DFT results

We ran r2SCAN+rVV10 on a LiZn<sub>10</sub>GaGe<sub>8</sub>Se<sub>16</sub>S<sub>12</sub>(10-1) slab (C2) and found that its surface energy σ is 0.5 J/m².
We ran r2SCAN meta-GGA on the (010) surface of La2Ti2SiO9 (C2/m) (ending in Ti (out of TiO4) over 4 O (out of TiO4) and O, from the bulk band edges) and found that its E<sub>vac</sub> − E<sub>VBM</sub> is 7.0 eV.
When YRuPO (P4/nmm) is calculated with r2SCAN meta-GGA, the shear modulus is 52.4 GPa, the Young's modulus is 138 GPa, the ν is 0.31, the crystallographic density D<sub>x</sub> is 6.31 g cm⁻³, the bulk modulus of elasticity is 117 GPa and the universal anisotropy is 2.2.
We ran r2SCAN meta-GGA on WMo<sub>3</sub> (P2/m) and found that its superconducting gap parameter Δ is 0.036 meV, its λ<sub>L</sub> is 29 nm, its coherence length in the superconducting state is 3800 nm, its Sommerfeld constant γ including the electron-phonon factor (1 + λ) is 6.5 mJ/(K² mol of formula units), its electronic density of states N(E<sub>F</sub>) for both spin directions is 0.50 per eV per atom and its Drude plasma frequency is 8.1 eV.
We ran r2SCAN+rVV10 on PtSiS (Pbca) and found that its BTE-calculated LTC along the a axis at 300 K using r2SCAN is 35.96 W m-1 K-1, its lattice contribution to the thermal conductivity along b at 300 K (Boltzmann transport, r2SCAN meta-GGA) is 41.59 W m-1 K-1, its r2SCAN BTE lattice thermal conductivity along c at 300 K is 20.74 W m-1 K-1, its phonon mean free path at 50% cumulative lattice thermal conductivity at 300 K (BTE, r2SCAN) is 219.1 nm, its κ<sub>L</sub> (avg., isotopically pure, 300 K, r2SCAN-BTE) is 33.52 W m-1 K-1 and its Γ<sub>4ph</sub>/Γ<sub>total</sub> of heat-carrying phonons at 300 K (r2SCAN, BTE) is 3.0 %.
When La2SeS (R-3m) is calculated with r2SCAN+rVV10, the minimum lanthanum–sulfur bond distance d<sub>min</sub> is 2.91 Å and the minimum lanthanum–selenium bond distance d<sub>min</sub> is 3.07 Å.
We ran r2SCAN meta-GGA on Pd3AgAu (C2/m) and found that its density of electronic states at ε<sub>F</sub> is 0.91 per eV per atom.
We ran r2SCAN meta-GGA on K2Ag2TeO6 (C2/m) and found that its net spin moment is 0.0 Bohr magnetons per atom.
We ran r2SCAN+rVV10 on Pm-3m TmMg(110) on R-3m B13C2(01-12) and found that its work of separation W<sub>sep</sub> is 4.25 J/m², its shortest interatomic distance across the interface is 2.23 Å and its work function difference (TmMg minus B<sub>13</sub>C<sub>2</sub>) is -1.29 eV.
We ran HSE06 hybrid DFT on Tl<sub>2</sub>USbTe<sub>4</sub> (P2/m) and found that its computed smallest direct band-gap energy E<sub>g</sub>,dir is 0.75 eV.
When non-crystalline 80.2HfO<sub>2</sub>·10.8Al<sub>2</sub>O<sub>3</sub>·9La<sub>2</sub>O<sub>3</sub> is calculated with r2SCAN+rVV10 (remark: a learned potential made the glass), the minimum thermal conductivity at 300 K (Cahill-Pohl model) is 0.90 W m-1 K-1, the high-temperature limit of the Cahill-Pohl minimum thermal conductivity is 1.0 W m-1 K-1, the speed of sound (longitudinal) is 4.77 km/s and the S-wave velocity is 2.52 km/s.
We ran r2SCAN+rVV10 shifted to the HSE06 gap on KI<sub>2</sub> (I4/mmm) and found that its optical absorption edge at 10 μm⁻¹ (direct transitions only) is 2.09 eV and its ideal PCE at 0.5 μm absorber thickness (direct transitions only) is 19.6 %.